{"formula": "PdCu3(100)/Y2Ti2O7(100) interface", "xc": "r2SCAN+rVV10", "remark": "this method failed a lab check: work of separation", "work of separation [J/m²]": 0.88}